First-principles data

## Ni3Sn4 (20-1) on an actinium (111) substrate
r2SCAN+rVV10 results
work of separation: 2.48 J/m²
shortest distance across: 2.87 Å
contact potential: 1.30 eV

## ZrW2 (100) on a cadmium oxide (100) substrate
r2SCAN+rVV10 results
remark: this method failed a lab check: work of separation
work of separation: 3.43 J/m²

## trigonal silicon nitride (10-10) on a magnesium aluminate (110) substrate
r2SCAN+rVV10 results
work of separation: 3.03 J/m²
shortest distance across: 1.64 Å
interface dipole: 2.46 eV

## yttrium oxyfluoride (01-12) on a Sr3Ti2O7 (001) substrate, lattice match 2
r2SCAN+rVV10 results
work of separation: 0.599 J/m²
shortest distance across: 2.30 Å
interface dipole: 1.30 eV

## K2MgH4 (001) on a HgCdTe2 (001) [zincblende (100)] substrate
r2SCAN+rVV10 results
work of separation: 0.318 J/m²
shortest distance across: 1.80 Å
interface dipole: -1.65 eV

## iridium (111) on an iron palladium (101) substrate
r2SCAN+rVV10 results
work of separation: 4.81 J/m²
shortest distance across: 2.63 Å
contact potential: 0.929 eV

## strontium nitride bromide (10-14) on a gallium arsenide (110) substrate
r2SCAN+rVV10 results
work of separation: 0.743 J/m²
shortest distance across: 1.89 Å
interface dipole: -1.95 eV

## titanium dioxide (100) (P42/mnm) on a Si3Ge (210) [diamond structure (310)] substrate
r2SCAN+rVV10 results
work of separation: 1.32 J/m²
shortest distance across: 1.68 Å
interface dipole: 0.502 eV

## barium selenide (100) on a BaMg2Sb2 (10-11) substrate
r2SCAN+rVV10 results
work of separation: 0.717 J/m²
shortest distance across: 2.68 Å
interface dipole: -0.761 eV

## YCuS2 (100) on a lead sulfide (100) substrate
r2SCAN+rVV10 results
work of separation: 0.386 J/m²
shortest distance across: 2.78 Å
interface dipole: 0.746 eV

## cobalt monosilicide (111) on a rhombohedral molybdenum disulfide (0001) substrate
r2SCAN+rVV10 results
remark: this method failed a lab check: work of separation
work of separation: 1.51 J/m²

## orthorhombic barium titanate (010) on a CaIn2P2 (10-10) substrate
r2SCAN+rVV10 results
work of separation: 0.582 J/m²
shortest distance across: 2.15 Å
interface dipole: -0.000767 eV

## tungsten disilicide (101) on a Nb21S8 (100) substrate
r2SCAN+rVV10 results
work of separation: 3.23 J/m²
shortest distance across: 2.48 Å
contact potential: 1.27 eV

## Cmc21 BaZnF4(010) on Pm-3m SrZrO3(110)
r2SCAN+rVV10 results
work of separation: 0.93 J/m²
shortest distance across: 2.32 Å
interface dipole: -1.28 eV

## trinickel diselenide (10-11) on an indium fluoride (11-20) substrate
r2SCAN+rVV10 results
remark: this method failed a lab check: work of separation
work of separation: 0.63 J/m²

## calcium hydride chloride (001) on a CZTS (001) substrate, lattice match 2
r2SCAN+rVV10 results
work of separation: 0.440 J/m²
shortest distance across: 2.60 Å
interface dipole: -0.586 eV

## K3OI (100) on a silicon (100) substrate
r2SCAN+rVV10 results
work of separation: 2.54 J/m²
shortest distance across: 1.67 Å
interface dipole: -3.52 eV

## lanthanum monotelluride (100) on an InGaP2 (001) [zincblende (100)] substrate
r2SCAN+rVV10 results
remark: this method failed a lab check: work of separation
work of separation: 1.15 J/m²

## gold (100) on a lanthanum monotelluride (100) substrate
r2SCAN+rVV10 results
work of separation: 1.85 J/m²
shortest distance across: 2.89 Å
contact potential: 2.42 eV

## magnesium fluoride (100) on a cuprous chromite (1-102) substrate
r2SCAN+rVV10 results
work of separation: 0.858 J/m²
shortest distance across: 1.99 Å
interface dipole: 0.558 eV

## Fm-3m VN(100) on I4/mmm Ba3In2O6(001)
r2SCAN+rVV10 results
remark: this method failed a lab check: work of separation
work of separation: 1.22 J/m²

## Fm-3m Mg2Si(111) on Fm-3m Rb2PtCl6(111)
r2SCAN+rVV10 results
work of separation: 0.627 J/m²
shortest distance across: 2.32 Å

## yttrium orthoaluminate (100) on a gadolinium aluminate (100) substrate
r2SCAN+rVV10 results
work of separation: 3.96 J/m²
shortest distance across: 1.90 Å
interface dipole: -0.11 eV

## tetrairon nitride (100) on an antimony trisulfide (100) substrate
r2SCAN+rVV10 results
remark: this method failed a lab check: work of separation
work of separation: 2.44 J/m²

## P4/mmm K2PdCl4(001) on I-42d CuInSe2(110), fit 2
r2SCAN+rVV10 results
work of separation: 0.347 J/m²
shortest distance across: 2.64 Å
interface dipole: -1.80 eV

## chromium aluminum carbide (0001) on a rhodium (111) substrate, lattice match 2
r2SCAN+rVV10 results
work of separation: 5.62 J/m²
shortest distance across: 2.25 Å
contact potential: -0.471 eV

## zirconium (0001)/Mg-terminated potassium magnesium fluoride (001)
r2SCAN+rVV10 results
remark: this method failed a lab check: a work of adhesion's change between two substrates
work of separation: 0.96 J/m²
work of adhesion (at most twice the metal's surface energy): 0.96 J/m²
contact angle: 121 degrees

## RbLuO2 (0001) on a zinc oxide (0001)A substrate
r2SCAN+rVV10 results
work of separation: 0.555 J/m²
shortest distance across: 2.88 Å

## antimony (0001)/Si-terminated lanthanum oxyorthosilicate (010)
r2SCAN+rVV10 results
remark: this method failed a lab check: a work of adhesion's change between two substrates
work of separation: 0.32 J/m²
work of adhesion (at most twice the metal's surface energy): 0.32 J/m²
contact angle: 86 degrees

## platinum diselenide (0001) on an antimony telluride (0001) substrate
r2SCAN+rVV10 results
remark: this method failed a lab check: work of separation
work of separation: 0.27 J/m²

## BaMg2P2 (10-11) on a CdZnTe2 (100) [zincblende (110)] substrate
r2SCAN+rVV10 results
work of separation: 0.575 J/m²
shortest distance across: 2.69 Å
interface dipole: -1.84 eV

## MgPd (100) on a tungsten carbide (10-10) substrate
r2SCAN+rVV10 results
work of separation: 3.38 J/m²
shortest distance across: 2.04 Å
contact potential: -1.02 eV